First-principles data

NaK2Cl3 (I4/mmm)
functional: PET-OMat-S (machine-learned potential)
conventional cell volume (Z = 2): 356.2 Å³
volume per atom: 29.68 Å³

Cu2 S3 Se1 Si1 Zn1 (Cm)
functional: r2SCAN
conventional cell volume: 298.2 Å³
number of formula units Z: 2

As2 N1 Sc2 Ta1 (P6₃/mmc)
functional: r²SCAN+rVV10
conventional cell volume (Z = 2): 192.5 Å³

Rb3Ag2AuCl6 (C2/m)
functional: HSE06
conventional cell volume: 1053 Å³
number of atoms in the cell: 24
volume per atom: 43.86 Å³

CsLaSeTe (R3m)
functional: r²SCAN+D3(BJ)-ATM+SOC
conventional cell volume (hexagonal axes, Z = 3): 472.3 Å³
volume per atom: 39.36 Å³

hexagonal InGaO3 (P63/mmc)
functional: AM05
conventional cell volume (Z = 2): 115.9 Å³

Mn2 Ni1 O6 Pb1 (R3̄)
functional: r²SCANh
conventional cell volume (hexagonal axes): 759.0 Å³
number of formula units Z: 6

Ba2 Ga4 Hg3 Pd1 (P4̄m2)
functional: HSE06
conventional cell volume (Z = 1): 245.6 Å³

chalcostibite copper antimony disulphide
functional: r2SCAN
conventional cell volume (Z = 4): 336.5 Å³

Bi1 Li2 Nb1 O6 (R3̄)
functional: SevenNet-l3i5 (machine-learned potential)
conventional cell volume (hexagonal axes, Z = 3): 352.0 Å³

alpha-calcium difluoride
functional: r2SCAN
conventional cell volume: 162.0 Å³
number of formula units Z: 4

Ag1 In1 Ni2 Sb1 (P3m1)
functional: PET-OMat-S (machine-learned potential)
conventional cell volume (5 atoms): 87.42 Å³